| Formula | Space group | Functional | Result |
|---|---|---|---|
| LiMn$_2$In intermetallic | F$\bar{4}$3m, #216 | DFT-r2SCAN | unit cell volume 261.9 Å³; number of formula units Z 4; volume per atom 16.37 Å³ |
| triarsenic acid | P$\bar{1}$, #2 | r²SCAN+rVV10 | unit cell volume 178.6 Å³; number of formula units Z 1 |
| Pb2CdSTe2 | P-3m1 | DFT-PBEsol | unit cell volume 171.1 Å³; number of formula units Z 1; volume per atom 28.51 Å³ |
| B$_2$Te$_5$ | I4/m, #87 | PET-OMAD-S (machine-learned potential) | unit cell volume 354.5 Å³; number of atoms in the cell 14 |